Calculated properties

Al8P4As3Sb (P3m1) | MACE-MPA-0 (machine-learned potential) | C<sub>44</sub> 31.61 GPa | Voigt-Reuss-Hill Poisson ratio ν<sub>VRH</sub> 0.314 | estimated Vickers hardness (empirical correlation) 5.303 GPa | longitudinal acoustic velocity (polycrystalline average) 6.433 km s⁻¹ | aggregate shear-wave velocity V<sub>S</sub> 3.347 km s⁻¹ | Debye temperature (elastic) 393.7 K
ordered Sn<sub>1.5</sub>Si<sub>1.5</sub>C<sub>4</sub> (R3m) | MACE-MPA-0 (machine-learned potential) | C<sub>44</sub> 67.84 GPa | Voigt-Reuss-Hill Poisson ratio ν<sub>VRH</sub> 0.328 | estimated Vickers hardness (empirical correlation) 10.11 GPa | longitudinal acoustic velocity (polycrystalline average) 7.098 km s⁻¹ | aggregate shear-wave velocity V<sub>S</sub> 3.595 km s⁻¹ | Debye temperature (elastic) 520.0 K
PbLiBr<sub>3</sub> (Pm-3m) | HSE06 hybrid DFT | C<sub>44</sub> 2.13 GPa | Voigt-Reuss-Hill Poisson ratio ν<sub>VRH</sub> 0.352
Sc<sub>2</sub>LuAl<sub>3</sub>O<sub>9</sub> (P3m1) | MACE-MPA-0 (machine-learned potential) | C<sub>44</sub> 17.17 GPa | Voigt-Reuss-Hill Poisson ratio ν<sub>VRH</sub> 0.314 | longitudinal acoustic velocity (polycrystalline average) 4.983 km s⁻¹ | aggregate shear-wave velocity V<sub>S</sub> 2.594 km s⁻¹ | Debye temperature (elastic) 375.2 K
ordered Mg<sub>0.5</sub>Hg<sub>0.5</sub>SnAs<sub>2</sub> (I-4) | r2SCAN meta-GGA | C<sub>44</sub> 34.62 GPa | Voigt-Reuss-Hill Poisson ratio ν<sub>VRH</sub> 0.300 | longitudinal acoustic velocity (polycrystalline average) 3.952 km s⁻¹ | aggregate shear-wave velocity V<sub>S</sub> 2.113 km s⁻¹ | Debye temperature (elastic) 231.3 K
CoCs<sub>5</sub>SeO<sub>2</sub> (P4/mmm) | DFT (PBEsol) | C<sub>44</sub> 5.41 GPa | maximum spin magnetic moment on a single atom 1.719 μB | Voigt-Reuss-Hill Poisson ratio ν<sub>VRH</sub> 0.336 | longitudinal acoustic velocity (polycrystalline average) 2.683 km s⁻¹ | aggregate shear-wave velocity V<sub>S</sub> 1.334 km s⁻¹ | Debye temperature (elastic) 136.3 K
Fe<sub>2</sub>BaSi (P6<sub>3</sub>/mmc) | r2SCAN meta-GGA (remark: doubtful) | C<sub>44</sub> 11.43 GPa | Voigt-Reuss-Hill Poisson ratio ν<sub>VRH</sub> 0.289
AlCo<sub>4</sub>Nb<sub>3</sub> (P4/mmm) | MACE-MPA-0 (machine-learned potential) | C<sub>44</sub> 81.37 GPa | Voigt-Reuss-Hill Poisson ratio ν<sub>VRH</sub> 0.342 | longitudinal acoustic velocity (polycrystalline average) 6.074 km s⁻¹ | aggregate shear-wave velocity V<sub>S</sub> 2.974 km s⁻¹ | Debye temperature (elastic) 415.6 K
In<sub>3</sub>P<sub>2</sub>As (P6<sub>3</sub>mc) | PET-MAD-S 1.6+D3(BJ) (machine-learned potential) | C<sub>44</sub> 23.18 GPa | Voigt-Reuss-Hill Poisson ratio ν<sub>VRH</sub> 0.309 | estimated Vickers hardness (empirical correlation) 4.246 GPa | longitudinal acoustic velocity (polycrystalline average) 4.473 km s⁻¹ | aggregate shear-wave velocity V<sub>S</sub> 2.352 km s⁻¹ | Debye temperature (elastic) 263.6 K
GaZn<sub>3</sub>ScO<sub>6</sub> (R3m) | PET-MAD-S 1.6+D3(BJ) (machine-learned potential) | C<sub>44</sub> 45.52 GPa | Voigt-Reuss-Hill Poisson ratio ν<sub>VRH</sub> 0.350 | longitudinal acoustic velocity (polycrystalline average) 6.737 km s⁻¹ | aggregate shear-wave velocity V<sub>S</sub> 3.233 km s⁻¹ | Debye temperature (elastic) 481.2 K
SnYRbBr<sub>6</sub> (P312) | MACE-MPA-0 (machine-learned potential) | C<sub>44</sub> 5.41 GPa | Voigt-Reuss-Hill Poisson ratio ν<sub>VRH</sub> 0.308 | longitudinal acoustic velocity (polycrystalline average) 2.248 km s⁻¹ | aggregate shear-wave velocity V<sub>S</sub> 1.185 km s⁻¹ | Debye temperature (elastic) 112.4 K
Ga<sub>3</sub>BN<sub>2</sub>P<sub>2</sub> (P3m1) | SevenNet-l3i5 (machine-learned potential) | C<sub>44</sub> 26.71 GPa | Voigt-Reuss-Hill Poisson ratio ν<sub>VRH</sub> 0.340 | estimated Vickers hardness (empirical correlation) 4.947 GPa | longitudinal acoustic velocity (polycrystalline average) 5.351 km s⁻¹ | aggregate shear-wave velocity V<sub>S</sub> 2.632 km s⁻¹ | Debye temperature (elastic) 368.6 K
InB<sub>4</sub>NAs<sub>4</sub> (R3m) | PET-MAD-S 1.6 (machine-learned potential) | C<sub>44</sub> 67.58 GPa | Voigt-Reuss-Hill Poisson ratio ν<sub>VRH</sub> 0.209 | longitudinal acoustic velocity (polycrystalline average) 6.660 km s⁻¹ | aggregate shear-wave velocity V<sub>S</sub> 4.038 km s⁻¹ | Debye temperature (elastic) 549.5 K
IrFeCaGe<sub>2</sub> (I-4m2) | SevenNet-l3i5 (machine-learned potential) | C<sub>44</sub> 40.20 GPa | Voigt-Reuss-Hill Poisson ratio ν<sub>VRH</sub> 0.318 | longitudinal acoustic velocity (polycrystalline average) 4.122 km s⁻¹ | aggregate shear-wave velocity V<sub>S</sub> 2.128 km s⁻¹ | Debye temperature (elastic) 272.5 K
Sr3In2O5Te (P4/mmm) | DFT (PBEsol) | C<sub>44</sub> 28.87 GPa | Voigt-Reuss-Hill Poisson ratio ν<sub>VRH</sub> 0.325 | longitudinal acoustic velocity (polycrystalline average) 4.617 km s⁻¹ | aggregate shear-wave velocity V<sub>S</sub> 2.349 km s⁻¹ | Debye temperature (elastic) 299.7 K
Hg6S3Se2Te (P31m) | Stillinger-Weber (force field) | C<sub>44</sub> 18.15 GPa | Voigt-Reuss-Hill Poisson ratio ν<sub>VRH</sub> 0.343 | longitudinal acoustic velocity (polycrystalline average) 3.245 km s⁻¹ | aggregate shear-wave velocity V<sub>S</sub> 1.587 km s⁻¹ | Debye temperature (elastic) 176.1 K
SrGe<sub>2</sub>S<sub>3</sub> (P-3m1) | PET-OMat-S (machine-learned potential) | C<sub>44</sub> 50.00 GPa | Voigt-Reuss-Hill Poisson ratio ν<sub>VRH</sub> 0.241 | longitudinal acoustic velocity (polycrystalline average) 5.149 km s⁻¹ | aggregate shear-wave velocity V<sub>S</sub> 3.006 km s⁻¹ | Debye temperature (elastic) 349.9 K
LiAlS<sub>2</sub> (lithium aluminum disulfide) (P-3m1) | PET-OMAD-S (machine-learned potential) | C<sub>44</sub> 23.88 GPa | Voigt-Reuss-Hill Poisson ratio ν<sub>VRH</sub> 0.238 | longitudinal acoustic velocity (polycrystalline average) 6.712 km s⁻¹ | aggregate shear-wave velocity V<sub>S</sub> 3.933 km s⁻¹ | Debye temperature (elastic) 519.8 K
Al<sub>2</sub>Se<sub>5</sub> (I4/m) | PET-MAD-S 1.6 (machine-learned potential) | C<sub>44</sub> 20.13 GPa | Voigt-Reuss-Hill Poisson ratio ν<sub>VRH</sub> 0.155 | longitudinal acoustic velocity (polycrystalline average) 3.620 km s⁻¹ | aggregate shear-wave velocity V<sub>S</sub> 2.313 km s⁻¹ | Debye temperature (elastic) 257.7 K
Bi<sub>3</sub>Al<sub>2</sub>Ga (P3m1) | PET-OMat-S (machine-learned potential) | C<sub>44</sub> 17.42 GPa | Voigt-Reuss-Hill Poisson ratio ν<sub>VRH</sub> 0.266 | longitudinal acoustic velocity (polycrystalline average) 3.229 km s⁻¹ | aggregate shear-wave velocity V<sub>S</sub> 1.823 km s⁻¹ | Debye temperature (elastic) 186.8 K
Bi<sub>2</sub>S<sub>2</sub>Se (R-3m) | PET-OMat-S+D3(BJ) (machine-learned potential) | C<sub>44</sub> 18.08 GPa | Voigt-Reuss-Hill Poisson ratio ν<sub>VRH</sub> 0.283
AlPd<sub>2</sub>Nb (P4/mmm) | PET-OMat-S (machine-learned potential) | C<sub>44</sub> 101.5 GPa | Voigt-Reuss-Hill Poisson ratio ν<sub>VRH</sub> 0.306 | longitudinal acoustic velocity (polycrystalline average) 5.464 km s⁻¹ | aggregate shear-wave velocity V<sub>S</sub> 2.887 km s⁻¹ | Debye temperature (elastic) 386.0 K
ZnNbHfC (P-3m1) | SevenNet-l3i5 (machine-learned potential) | C<sub>44</sub> 89.60 GPa | Voigt-Reuss-Hill Poisson ratio ν<sub>VRH</sub> 0.319 | longitudinal acoustic velocity (polycrystalline average) 5.061 km s⁻¹ | aggregate shear-wave velocity V<sub>S</sub> 2.612 km s⁻¹ | Debye temperature (elastic) 348.1 K
HgCd2S2Se (R3m) | PET-OMAD-S+D3(BJ) (machine-learned potential) | C<sub>44</sub> 12.44 GPa | Voigt-Reuss-Hill Poisson ratio ν<sub>VRH</sub> 0.393 | longitudinal acoustic velocity (polycrystalline average) 3.608 km s⁻¹ | aggregate shear-wave velocity V<sub>S</sub> 1.514 km s⁻¹ | Debye temperature (elastic) 173.8 K